We ran HISS on Ca2ZnNiRu in Cm (remark: another spin order may be lower) and found that its magnetic moment per formula unit is 1.59 μB.

When Lu2TeO6 in Pnnm is calculated with DFT-HSE06, the total magnetic moment is 0.00 μB/formula unit.

When tetragonal MgZn3Se4 in P-4m2, #115 is calculated with DFT-r2SCAN, the total spin moment is 0.00 μB per formula unit.

We ran r²SCAN+rVV10 on tetragonal MoAlSi in I4mm, #107 and found that its net magnetic moment is 0.00 μB per formula unit.

When orthorhombic iron(II) sulfide in Cmc21, #36 is calculated with r²SCAN+rVV10, the total spin moment is 0.00 μB per formula unit.

We ran DFT-r2SCAN on cubic Zr2ReRh in Fm-3m, #225 and found that its total magnetic moment is 0.00 μB/formula unit.

We ran DFT-HSE06 on hexagonal IrCo in P-6m2, #187 and found that its total magnetic moment per formula unit is 2.79 μB.

When cubic Laves phase ScCo2 is calculated with r²SCAN+rVV10, the net magnetic moment is 2.08 μB/formula unit.